Computed values

At the diffusion Monte Carlo on cohesion (with LDA's fixed nodes, against r2SCAN+rVV10) level, cubic CsNa$_2$Sb (#225) shows a DMC correction to E$_{coh}$ of -0.12 eV atom⁻¹.

According to DFT (PBEsol), rhombohedral ScZrP$_2$ (#166) has a 300 K nanowire resistivity for a square cross section 8 nm on a side of 34.5 μΩ cm.

At the AM05 level, zinc-blende ZnS (F-43m) (at 9 GPa) shows a conduction-band effective mass of 0.19 m0. In the lab, ZnS (zincblende, F-43m) at ambient pressure shows an electron mass of 0.3 m_e (298 K).

At the PBEsol, from the optical spectrum level, tetragonal NaBe$_2$As$_2$ (#139) (wavelength: 633, thickness: 10) shows a free-carrier plasma frequency ω$_p$ of 5.23 eV.